According to r2SCAN shifted to the HSE06 gap, orthorhombic Rb3Pt2O4 (Cmcm) has a refractive index at 589 nm (along a) of 2.14, a refractive index at 589 nm (along b) of 1.80 and a refractive index at 589 nm (along c) of 0.02.